- Sr2ZnSbBi [Cmc2_1, No. 36]: PBEsol unit cell volume (Z = 4) 633.8 Å³, volume per atom 31.69 Å³
- KAg2PSe4 [I-42m, No. 121]: r2SCAN unit cell volume 417.4 Å³, number of atoms in the cell 16, volume per atom 26.09 Å³